Computed values

triclinic C16H18S2 (P-1, triclinic); r²SCAN+rVV10; K/G 2.08; speed of sound (longitudinal) 3.80 km/s; transverse sound velocity 2.06 km/s; average speed of sound 2.29 km/s; Debye temperature 326 K; minimum lattice thermal conductivity 1.0 W/(m·K)